Within r²SCAN, LiCd2SbTe [R3m, no. 160] is found to have a ΔH_f of -0.44 eV atom⁻¹.
Within r²SCAN+rVV10, In2Te3 (indium sesquitelluride) [P2_1/c, no. 14] is found to have a ΔH_f of -0.39 eV atom⁻¹. Measurements on In2Te3 (ZnS type, F-43m) find a formation enthalpy of -199 kJ/mol, or -0.412 eV/atom (298 K).
La3AgSiSe7 [P63] was studied in r²SCAN+rVV10, where its ΔH_f equals -1.68 eV atom⁻¹.
Pd7Ag4Ge6 [Im-3m] was studied in r²SCAN, where its ΔH_f equals -0.23 eV atom⁻¹.
K2Sr2Co2O7 [P-31m] was studied in r²SCAN+U, where its ΔH_f equals -1.81 eV atom⁻¹.
Within LDA, RbBiTi2O6 [Amm2, no. 38] is found to have a ΔH_f of -2.76 eV atom⁻¹.
Within PET-OMat-S (machine-learned potential), Ti2CN [P-6m2] is found to have a ΔH_f of -1.20 eV atom⁻¹.
Within r²SCAN+rVV10, Mn5Fe2Se8 [I-4m2, no. 119] is found to have a ΔH_f of -0.69 eV atom⁻¹.
CoBe2Si [I4/mmm] was studied in PBEsol, where its ΔH_f equals -0.32 eV atom⁻¹.
Hf2ZrS [R3m, no. 160] was studied in r²SCAN, where its ΔH_f equals -0.79 eV atom⁻¹.
Eu2IrCu3 [R-3m, no. 166] was studied in r²SCAN, where its ΔH_f equals -0.27 eV atom⁻¹.
In4P3Bi [P-43m] was studied in PBEsol, where its ΔH_f equals -0.07 eV atom⁻¹.
Within LDA, Hf2Au [I4/mmm, no. 139] is found to have a ΔH_f of -0.47 eV atom⁻¹.
Y2CoRhB4 [Pmc2_1, no. 26] was studied in r²SCAN, where its ΔH_f equals -0.63 eV atom⁻¹.
Within r²SCAN, B2 NdMg is found to have a ΔH_f of -0.13 eV atom⁻¹.
GdAuSb [P63/mmc] was studied in r²SCAN, where its ΔH_f equals -0.97 eV atom⁻¹.
MgSiN2 (magnesium silicon nitride) [Pmc2_1, no. 26] was studied in r²SCAN, where its ΔH_f equals -1.30 eV atom⁻¹.
Within r²SCAN+rVV10, K4ZnSb2 [R-3m] is found to have a ΔH_f of -0.54 eV atom⁻¹.
Within r²SCAN, KCu2P [R-3m, no. 166] is found to have a ΔH_f of -0.25 eV atom⁻¹.
Within PBEsol, ordered CuI0.25Br0.75 [P-43m, no. 215] is found to have a ΔH_f of -0.32 eV atom⁻¹.
Within r²SCAN+rVV10, MnUNS [P4/nmm, no. 129] is found to have a ΔH_f of -1.34 eV atom⁻¹.
LiCl·6H2O [I-4] was studied in r²SCAN+D3, where its ΔH_f equals -1.14 eV atom⁻¹.
Within r²SCAN, Rb3AuSiF6 [P4/mbm, no. 127] is found to have a ΔH_f of -2.77 eV atom⁻¹.
Within r²SCAN+rVV10, LiAuI2 [C2/c, no. 15] is found to have a ΔH_f of -0.63 eV atom⁻¹.
HfMoGe [Pnma, no. 62] was studied in r²SCAN, where its ΔH_f equals -0.59 eV atom⁻¹.
SrAgBi [P63/mmc] was studied in PBE, where its ΔH_f equals -0.62 eV atom⁻¹.
Within r²SCAN, ZnNi(CN)4 [Cccm] (no spin) is found to have a ΔH_f of 0.19 eV atom⁻¹.
BaMnCuP2 [I-4m2] was studied in r²SCAN, where its ΔH_f equals -0.85 eV atom⁻¹.
Within HSE06, Sr3BiN [Pm-3m] is found to have a ΔH_f of -0.94 eV atom⁻¹.
Within r²SCAN, LaPd3Ga2 [P6/mmm, no. 191] is found to have a ΔH_f of -0.84 eV atom⁻¹.
HfRuBe2 [Cmcm] was studied in r²SCAN, where its ΔH_f equals -0.29 eV atom⁻¹.
vacancy-ordered double perovskite dipotassium hexachloropalladate was studied in HSEsol, where its ΔH_f equals -1.29 eV atom⁻¹. In the lab, it shows a formation enthalpy of -1188 kJ/mol (298 K).